DFT results

r2SCAN run on monoclinic KNaNpO3 (P21/m, no. 11) finished: electron effective mass along [010] = 3.1 mₑ, effective electron mass at 14° to the c direction = 32 mₑ
MACE-MPA-0 (machine-learned potential) run on rhombohedral BaB2PbO6 (R-3, no. 148), +2% biaxial strain parallel to (10-10) finished: strain energy per atom = 4.338 meV atom⁻¹, mean in-plane stress σ∥ (positive = tensile) = 2.397 GPa